First-principles data

r²SCAN gives NaYSiS<sub>4</sub> (space group P2<sub>1</sub>/m, No. 11) a hole effective mass along [010] of 0.41 mₑ, a hole effective mass at 4° from the normal to the ab plane of 2.8 mₑ and an effective hole mass along a direction 4° from the a axis of 3.9 mₑ.
r²SCAN gives the tin silicide SnSi<sub>7</sub> (space group P3m1, No. 156) an atomic volume of 21.8 Å3/atom.
r²SCAN predicts that CoNi6Zn (space group P4/mmm) has a 400–700 nm absorption cross section per volume of a sphere in water in the small-particle limit of 14 μm²/μm³ and a 700–1350 nm absorption cross section per volume of a sphere in water in the small-particle limit of 3.1 μm²/μm³.
r²SCAN gives the calcium yttrium scandium selenide CaY<sub>2</sub>ScSe<sub>4</sub> (space group P2/m, No. 10) a CIELAB lightness of 59, a CIELAB a* of 33, a color parameter b* of 47 and a C* value in CIELAB color space of 58.
r²SCAN gives TiRhPt2 (space group P4/mmm) a V<sub>zz</sub>(Ti) of 0.14 ×10²¹ V/m², an electric field gradient asymmetry η at the titanium nucleus of 0.00, a Ti NQCC (absolute value) of 0.837 MHz, a highest Ti NQR frequency of 0.179 MHz, a V<sub>zz</sub>(Rh) of -3.07 ×10²¹ V/m² and an electric field gradient asymmetry η at the rhodium nucleus of 0.00.
HSE gives Ag<sub>2</sub>Mn<sub>2</sub>GeS<sub>6</sub> (space group C2/m, No. 12) an ion-clamped dielectric constant of 10.4, a refractive index (RI) of 3.23, a birefringence of 0.796, a normal-incidence reflectance below the band gap of 0.277 and an electronic polarizability of 38.9 Å³ per formula unit.
r²SCAN predicts that the titanium sulfide Ti<sub>13</sub>S<sub>24</sub> (space group P-1, No. 2) has an E<sub>form</sub> of -1.54 eV/atom.
r2SCAN+rVV10 gives Au<sub>2</sub>AsTe (space group Cm, No. 8) a CIELAB lightness of 72, a CIELAB a* of -1, a color parameter b* of -1 and a C* value in CIELAB color space of 1.
r2SCAN+rVV10 with HSE06 band edges gives tetragonal MgAs<sub>4</sub>(100) on trigonal Ge<sub>2</sub>Sb<sub>2</sub>Te<sub>5</sub>(0001) a valence band offset (MgAs<sub>4</sub> relative to Ge<sub>2</sub>Sb<sub>2</sub>Te<sub>5</sub>) of -0.329 eV and a conduction band offset (MgAs<sub>4</sub> relative to Ge<sub>2</sub>Sb<sub>2</sub>Te<sub>5</sub>) of 0.741 eV.
r²SCAN predicts that Ni4Co4Si3Ge (space group Pm) has an E<sub>form</sub> of -0.32 eV/atom.
r²SCAN predicts that the scandium gallium oxide Sc<sub>4</sub>Ga<sub>2</sub>O (space group I4/mmm, No. 139) has a single-crystal elastic constant C11 of 204 GPa, a single-crystal elastic constant C12 of 52.5 GPa, a single-crystal elastic constant C13 of 43.1 GPa, a single-crystal elastic constant C33 of 166 GPa, a single-crystal elastic constant C44 of 44.2 GPa and a single-crystal elastic constant C66 of 77.5 GPa.
r2SCAN+rVV10 predicts that the sodium bismuth telluride NaBiTe<sub>2</sub> (space group R-3m, No. 166) has an average Bader volume per Na atom of 10.3 Å3, an average Bader volume per Bi atom of 26.2 Å3 and an average Bader volume per Te atom of 46.3 Å3.
r2SCAN+rVV10 predicts that the cobalt thorium chloride CoThCl (space group R-3m, No. 166) has a shear modulus of 14 GPa and a modulus of elasticity of 38 GPa.
r2SCAN+rVV10 gives the barium indium phosphide Ba<sub>2</sub>In<sub>5</sub>P<sub>5</sub> (space group Pnma, No. 62) a hydrostatic pressure coefficient of the energy gap of -6.2 meV/GPa, a calculated derivative of the band gap with respect to ln V of 0.33 eV, a calculated direct band gap deformation potential ∂E<sub>g</sub>,dir/∂ln V of 0.33 eV and a bulk modulus −V(∂P/∂V) of 52.6 GPa.
r²SCAN gives SnO(SeO<sub>3</sub>) (space group Ima2, No. 46) (300 K) a median group speed of heat-carrying modes in the direction of poorest heat conduction of 1.6 km/s.
r²SCAN gives SrPbF<sub>6</sub> (strontium hexafluoroplumbate) (space group Fm-3m, No. 225) an electron effective mass m* of 0.99 mₑ.
r²SCAN predicts that Sc5PdIn4 (space group P4/mmm) has a shear modulus of 35.5 GPa, a modulus of elasticity of 92.4 GPa, a Poisson's ratio of 0.30, a ρ of 6.11 g/cm3, a bulk modulus −V(∂P/∂V) of 77.2 GPa and a Ranganathan–Ostoja-Starzewski anisotropy index of 1.5.
r²SCAN gives the lanthanum tin carbide La<sub>5</sub>Sn<sub>3</sub>C (space group P6<sub>3</sub>/mcm, No. 193) an E<sub>form</sub> of -0.75 eV/atom.
r²SCAN gives CaSc<sub>4</sub>B<sub>4</sub>ON<sub>2</sub> (space group P3m1, No. 156) an E<sub>form</sub> of -1.67 eV/atom.
SevenNet-l3i5 (machine-learned potential) predicts that the aluminum lead zirconium oxide Al<sub>2</sub>PbZrO<sub>6</sub> (space group R3, No. 146) (R3 configuration, 23% heteroatomic pairs) has an atomic volume of 11.7 Å3/atom.
r²SCAN predicts that TbTmO2(OH)2 (space group Pm) has an electron effective mass m* of 0.48 mₑ.
r²SCAN predicts that the tungsten rhenium aluminum silicide W<sub>8</sub>ReAl<sub>2</sub>Si<sub>6</sub> (space group I4mm, No. 107) has an E<sub>form</sub> of -0.24 eV/atom.
the study of adsorption in HSE06+D4 (starting from r2SCAN's structures) gives the (201) surface plane of terbium thorium nitride Tb<sub>3</sub>ThN<sub>4</sub> (space group Cmmm, No. 65) a HSE06+D4 adsorption energy of hydrogen of -0.31 eV.
r2SCAN+rVV10 predicts that InIBr<sub>2</sub> (space group C2/m, No. 12) has an E<sub>form</sub> of -0.88 eV/atom.